DFT results

Formula  Symmetry  Method  Result
SrAg4Au  #216  DFT (r2SCAN)  mean atoms-in-molecules (AIM) basin volume for Sr 17.8 Å³; mean atoms-in-molecules (AIM) basin volume for Ag 19.7 Å³; mean atoms-in-molecules (AIM) basin volume for Au 27.3 Å³
BaIrAgIn2  #123  DFT (r2SCAN)  mean atoms-in-molecules (AIM) basin volume for Ba 30.2 Å³; mean atoms-in-molecules (AIM) basin volume for Ir 26.0 Å³; mean atoms-in-molecules (AIM) basin volume for Ag 28.3 Å³; mean atoms-in-molecules (AIM) basin volume for In 28.0 Å³
SrAgGa2Si  #44  DFT (r2SCAN)  mean atoms-in-molecules (AIM) basin volume for Sr 18.7 Å³; mean atoms-in-molecules (AIM) basin volume for Ag 21.8 Å³; mean atoms-in-molecules (AIM) basin volume for Ga 19.7 Å³; mean atoms-in-molecules (AIM) basin volume for Si 22.5 Å³
La2Pd3InSi4  #115  DFT (r2SCAN)  mean atoms-in-molecules (AIM) basin volume for La 21.2 Å³; mean atoms-in-molecules (AIM) basin volume for Pd 20.7 Å³; mean atoms-in-molecules (AIM) basin volume for In 19.3 Å³; mean atoms-in-molecules (AIM) basin volume for Si 17.0 Å³
Ni  #194  DFT (r2SCAN)  mean atoms-in-molecules (AIM) basin volume for Ni 10.6 Å³
CaSc3(BO3)4  #155  DFT (r2SCAN)  mean atoms-in-molecules (AIM) basin volume for Ca 12.6 Å³; mean atoms-in-molecules (AIM) basin volume for Sc 8.4 Å³; mean atoms-in-molecules (AIM) basin volume for B 1.5 Å³; mean atoms-in-molecules (AIM) basin volume for O 14.7 Å³
TlSrLaBr6  #163  r²SCAN+rVV10  mean atoms-in-molecules (AIM) basin volume for Tl 33.7 Å³; mean atoms-in-molecules (AIM) basin volume for Sr 19.6 Å³; mean atoms-in-molecules (AIM) basin volume for La 21.8 Å³; mean atoms-in-molecules (AIM) basin volume for Br 44.2 Å³
Ca2MnGa3  Cmcm  DFT (r2SCAN)  mean atoms-in-molecules (AIM) basin volume for Ca 14.3 Å³; mean atoms-in-molecules (AIM) basin volume for Mn 18.2 Å³; mean atoms-in-molecules (AIM) basin volume for Ga 24.7 Å³